Calculated properties

Calculations on CdGaAlSeS2Te (P1) with AM05 yield a cell volume (7 atoms) of 182.1 Å³.

Calculations on orthorhombic Y2AsN (Pnma) with r²SCAN yield a unit-cell volume (16 atoms) of 326.1 Å³.

Calculations on Al3InGa2Sb6 (P1) with r²SCAN yield a cell volume V (12 atoms) of 362.0 Å³.

With MACE-MPA-0 (machine-learned potential), we obtain for monoclinic Pb5SnS6 (C2/m) a unit cell volume of 645.3 Å³ and a number of formula units Z of 2.

With PBEsol, we obtain for hexagonal Ti4CuAl5 (P-6m2) a unit cell volume of 156.1 Å³, a number of atoms in the cell of 10 and a volume per atom of 15.61 Å³.

With LDA, we obtain for monoclinic BaSe2Te (Cc) (remark: doubtful: it relaxed to a cell whose proportions differ from the given one's by over 8%) a unit-cell volume (16 atoms) of 520.2 Å³.

With r²SCAN, we obtain for cubic Ca2U2O7 (Fd-3m) a volume of the unit cell of 1336 Å³ and a number of atoms in the cell of 88.

With PET-OMAD-S (machine-learned potential), we obtain for tetragonal Hf2Ga (I4/mmm) a volume of the conventional unit cell (Z = 2) of 116.5 Å³.

Calculations on tetragonal SnSe2 (I-42d) with SevenNet-l3i5 (machine-learned potential) yield a conventional cell volume of 412.0 Å³ and a number of atoms in the cell of 12.

Calculations on cubic CoMn (Pm-3m) with HSE06 (remark: doubtful) yield a conventional cell volume of 28.07 Å³ and a number of atoms in the cell of 2.

With HSE06+D3(BJ), we obtain for trigonal NbSnSSe3 (P3m1) a conventional cell volume (6 atoms) of 130.0 Å³ and a volume per atom of 21.67 Å³.

Calculations on Ag2ZnBr2I2 (P1) with GFN1-xTB (tight binding) yield a cell volume V of 236.4 Å³ and a number of atoms in the cell of 7.